[r2SCAN] Al3Hf2C4 [#194]: V_zz at the Hf nucleus = -0.30 ×10²¹ V/m², EFG asymmetry (Hf) = 0.00, size of the Hf NMR quadrupolar coupling C_Q = 24.4 MHz, highest NQR transition frequency for Hf = 5.23 MHz
[r2SCAN] Pt5Ni5Fe2 [#12]: V_zz at the Fe nucleus = -1.93 ×10²¹ V/m², EFG asymmetry (Fe) = 0.00
[r2SCAN+rVV10] C17H12Cl2FeO [P-1]: V_zz at the Fe nucleus = 11.0 ×10²¹ V/m², EFG asymmetry (Fe) = 0.25, V_zz at the O nucleus = -17.8 ×10²¹ V/m², EFG asymmetry (O) = 0.17, size of the O NMR quadrupolar coupling C_Q = 11.0 MHz, highest NQR transition frequency for O = 3.28 MHz
[r2SCAN+rVV10] BiPt4Ba2Sb3 [#115]: V_zz at the Ba nucleus = 2.16 ×10²¹ V/m², EFG asymmetry (Ba) = 0.33, size of the Ba NMR quadrupolar coupling C_Q = 12.3 MHz, highest NQR transition frequency for Ba = 6.28 MHz, V_zz at the Bi nucleus = -45.6 ×10²¹ V/m², EFG asymmetry (Bi) = 0.00
[r2SCAN+U] Ti2Fr2O5 [#12]: V_zz at the Fr nucleus = 20.9 ×10²¹ V/m², EFG asymmetry (Fr) = 0.82, V_zz at the Ti nucleus = -1.92 ×10²¹ V/m², EFG asymmetry (Ti) = 0.84, size of the Ti NMR quadrupolar coupling C_Q = 11.4 MHz, highest NQR transition frequency for Ti = 2.27 MHz
[r2SCAN] BaPdSn4 [Cmcm]: V_zz at the Ba nucleus = -1.98 ×10²¹ V/m², EFG asymmetry (Ba) = 0.25, size of the Ba NMR quadrupolar coupling C_Q = 11.3 MHz, highest NQR transition frequency for Ba = 5.72 MHz, V_zz at the Pd nucleus = 1.16 ×10²¹ V/m², EFG asymmetry (Pd) = 0.67
[r2SCAN] Au5Mg [#189]: V_zz at the Mg nucleus = -0.19 ×10²¹ V/m², EFG asymmetry (Mg) = 0.00, size of the Mg NMR quadrupolar coupling C_Q = 0.904 MHz, highest NQR transition frequency for Mg = 0.271 MHz
[r2SCAN+U+rVV10] CH7ClCuN2O6 [#62]: V_zz at the N nucleus = -4.47 ×10²¹ V/m², EFG asymmetry (N) = 0.05, size of the N NMR quadrupolar coupling C_Q = 2.21 MHz, highest NQR transition frequency for N = 1.68 MHz, V_zz at the Cl nucleus = 0.44 ×10²¹ V/m², EFG asymmetry (Cl) = 0.96
[r2SCAN+rVV10] C15H10N2OS [#2]: V_zz at the O nucleus = 17.2 ×10²¹ V/m², EFG asymmetry (O) = 0.66, size of the O NMR quadrupolar coupling C_Q = 10.6 MHz, highest NQR transition frequency for O = 2.98 MHz, V_zz at the S nucleus = 16.5 ×10²¹ V/m², EFG asymmetry (S) = 0.64
[r2SCAN+rVV10] Ca4O5H2 [#164]: V_zz at the H nucleus = 4.43 ×10²¹ V/m², EFG asymmetry (H) = 0.00, size of the H NMR quadrupolar coupling C_Q = 0.306 MHz, highest NQR transition frequency for H = 0.230 MHz
[r2SCAN] InRuCe [#12]: V_zz at the Ru nucleus = 22.6 ×10²¹ V/m², EFG asymmetry (Ru) = 0.48, size of the Ru NMR quadrupolar coupling C_Q = 251 MHz, highest NQR transition frequency for Ru = 72.3 MHz, V_zz at the In nucleus = 9.77 ×10²¹ V/m², EFG asymmetry (In) = 0.47
[r2SCAN+rVV10] C3H10Mn2N2Se2 [#36]: V_zz at the N nucleus = -6.80 ×10²¹ V/m², EFG asymmetry (N) = 0.38, size of the N NMR quadrupolar coupling C_Q = 3.36 MHz, highest NQR transition frequency for N = 2.84 MHz, V_zz at the Mn nucleus = -2.13 ×10²¹ V/m², EFG asymmetry (Mn) = 0.57
[r2SCAN] ZnAgMg4 [#97]: V_zz at the Zn nucleus = -3.59 ×10²¹ V/m², EFG asymmetry (Zn) = 0.00, size of the Zn NMR quadrupolar coupling C_Q = 10.6 MHz, highest NQR transition frequency for Zn = 3.18 MHz
[r2SCAN+U] Cu3NiO9P2 [#14]: V_zz at the Ni nucleus = 1.70 ×10²¹ V/m², EFG asymmetry (Ni) = 0.24, size of the Ni NMR quadrupolar coupling C_Q = 6.68 MHz, highest NQR transition frequency for Ni = 3.37 MHz
[r2SCAN] PdCr3S6 [R-3]: V_zz at the S nucleus = 7.89 ×10²¹ V/m², EFG asymmetry (S) = 0.20, size of the S NMR quadrupolar coupling C_Q = 13.2 MHz, highest NQR transition frequency for S = 6.66 MHz
[r2SCAN] AgAu6Ga [P4/mmm]: V_zz at the Ag nucleus = 0.92 ×10²¹ V/m², EFG asymmetry (Ag) = 0.00, V_zz at the Ga nucleus = -0.48 ×10²¹ V/m², EFG asymmetry (Ga) = 0.00, size of the Ga NMR quadrupolar coupling C_Q = 1.99 MHz, highest NQR transition frequency for Ga = 0.994 MHz
[r2SCAN] La2Pd5Cu2 [P4/mmm]: V_zz at the Cu nucleus = -3.90 ×10²¹ V/m², EFG asymmetry (Cu) = 0.00, size of the Cu NMR quadrupolar coupling C_Q = 20.7 MHz, highest NQR transition frequency for Cu = 10.4 MHz
[r2SCAN] CoZr4S8 [C2/m]: V_zz at the Co nucleus = 2.07 ×10²¹ V/m², EFG asymmetry (Co) = 0.43, size of the Co NMR quadrupolar coupling C_Q = 21.0 MHz, highest NQR transition frequency for Co = 4.42 MHz
[r2SCAN+rVV10] C4H3BF2LiNO4 [#62]: V_zz at the Li nucleus = 0.034 ×10²¹ V/m², EFG asymmetry (Li) = 0.18, size of the Li NMR quadrupolar coupling C_Q = 0.033 MHz, highest NQR transition frequency for Li = 0.016 MHz, V_zz at the B nucleus = 0.61 ×10²¹ V/m², EFG asymmetry (B) = 0.36
[r2SCAN] RbF·H2O [#62]: V_zz at the F nucleus = -2.27 ×10²¹ V/m², EFG asymmetry (F) = 0.68
[r2SCAN+U] In2USnBr8 [P-1]: V_zz at the In nucleus = 6.25 ×10²¹ V/m², EFG asymmetry (In) = 0.71, size of the In NMR quadrupolar coupling C_Q = 117 MHz, highest NQR transition frequency for In = 18.6 MHz, V_zz at the Sn nucleus = -7.87 ×10²¹ V/m², EFG asymmetry (Sn) = 0.40
[r2SCAN+rVV10] SnThLi2Se4 [#10]: V_zz at the Th nucleus = -12.8 ×10²¹ V/m², EFG asymmetry (Th) = 0.82, size of the Th NMR quadrupolar coupling C_Q = 962 MHz, highest NQR transition frequency for Th = 262 MHz, V_zz at the Sn nucleus = 2.46 ×10²¹ V/m², EFG asymmetry (Sn) = 0.40
[r2SCAN+rVV10] AsPSe3 [Ima2]: V_zz at the As nucleus = -10.6 ×10²¹ V/m², EFG asymmetry (As) = 0.19, size of the As NMR quadrupolar coupling C_Q = 79.6 MHz, highest NQR transition frequency for As = 40.0 MHz, V_zz at the P nucleus = -8.03 ×10²¹ V/m², EFG asymmetry (P) = 0.12
[r2SCAN] PtCo2Nb2 [#127]: V_zz at the Nb nucleus = -3.26 ×10²¹ V/m², EFG asymmetry (Nb) = 0.72, size of the Nb NMR quadrupolar coupling C_Q = 25.2 MHz, highest NQR transition frequency for Nb = 4.02 MHz, V_zz at the Co nucleus = 7.78 ×10²¹ V/m², EFG asymmetry (Co) = 0.12
[r2SCAN] Ga3Ag2Sc2 [#63]: V_zz at the Ag nucleus = -6.76 ×10²¹ V/m², EFG asymmetry (Ag) = 0.78
[r2SCAN+U] CdCoPuO6 [P-31c]: V_zz at the O nucleus = -7.38 ×10²¹ V/m², EFG asymmetry (O) = 0.40, size of the O NMR quadrupolar coupling C_Q = 4.57 MHz, highest NQR transition frequency for O = 1.33 MHz
[r2SCAN+U] Rb2NaPuCl6 [P21/c]: V_zz at the Rb nucleus = -1.31 ×10²¹ V/m², EFG asymmetry (Rb) = 0.57, size of the Rb NMR quadrupolar coupling C_Q = 4.23 MHz, highest NQR transition frequency for Rb = 2.23 MHz, V_zz at the Na nucleus = 0.147 ×10²¹ V/m², EFG asymmetry (Na) = 0.39
[r2SCAN] Sc11Cu4Al9 [Cmmm]: V_zz at the Cu nucleus = 2.06 ×10²¹ V/m², EFG asymmetry (Cu) = 0.48, size of the Cu NMR quadrupolar coupling C_Q = 10.9 MHz, highest NQR transition frequency for Cu = 5.68 MHz
[r2SCAN+U] La2MgNiO6 [R-3]: V_zz at the O nucleus = 9.87 ×10²¹ V/m², EFG asymmetry (O) = 0.09, size of the O NMR quadrupolar coupling C_Q = 6.11 MHz, highest NQR transition frequency for O = 1.83 MHz
[r2SCAN+rVV10] Y2Ce2CI5 [#12]: V_zz at the Y nucleus = -2.68 ×10²¹ V/m², EFG asymmetry (Y) = 0.93, V_zz at the C nucleus = 0.28 ×10²¹ V/m², EFG asymmetry (C) = 0.54
[r2SCAN+rVV10] IrTl2Br2F4 [#12]: V_zz at the Tl nucleus = 8.06 ×10²¹ V/m², EFG asymmetry (Tl) = 0.78, V_zz at the Br nucleus = 41.9 ×10²¹ V/m², EFG asymmetry (Br) = 0.07, size of the Br NMR quadrupolar coupling C_Q = 313 MHz, highest NQR transition frequency for Br = 157 MHz
[r2SCAN] Y2MnGa6 [Fm-3m]: V_zz at the Y nucleus = 0.00 ×10²¹ V/m², V_zz at the Mn nucleus = 0.00 ×10²¹ V/m², V_zz at the Ga nucleus = -1.45 ×10²¹ V/m², EFG asymmetry (Ga) = 0.00, size of the Ga NMR quadrupolar coupling C_Q = 5.98 MHz, highest NQR transition frequency for Ga = 2.99 MHz